Computed values

[DFT (r2SCAN)] Cu1 Mn1 Pt1 Rh1 (F-43m, #216): unit cell volume = 218.1 Å³, number of formula units Z = 4, volume per atom = 13.63 Å³
[DFT (PBEsol)] Cd1 Mg2 O6 W1 (Imm2, #44): unit cell volume = 297.2 Å³, number of formula units Z = 2, volume per atom = 14.86 Å³
[DFT (r2SCAN)] Al9 Ta1 Ti2 (Fmmm, #69): unit cell volume (Z = 4) = 751.0 Å³
[DFT (PBEsol)] Ge5 Sn3 (Pm, #6): unit cell volume = 216.2 Å³, number of formula units Z = 1
[Stillinger-Weber (force field)] Hg5S4Te (P3m1): unit cell volume = 531.1 Å³, number of formula units Z = 2
[r2SCAN+rVV10] BaMgHgP (P4/nmm): unit cell volume = 219.3 Å³, number of formula units Z = 2
[rVV10] 1T-HfSe2: unit cell volume (Z = 1) = 77.36 Å³
[SCAN+rVV10] SbN (C2/m): unit cell volume (8 atoms) = 243.8 Å³, volume per atom = 30.48 Å³